When Sn2MoF8 (space group P-1) is calculated with r2SCAN+U+rVV10, the principal component of the electric field gradient at the tin site is -23.1 ×10²¹ V/m², the EFG asymmetry parameter η at the Sn site is 0.13, the principal component of the electric field gradient at the molybdenum site is -11.0 ×10²¹ V/m², the EFG asymmetry parameter η at the Mo site is 0.39, the Mo quadrupolar coupling magnitude is 5.87 MHz and the highest ν_NQR(Mo) is 1.71 MHz.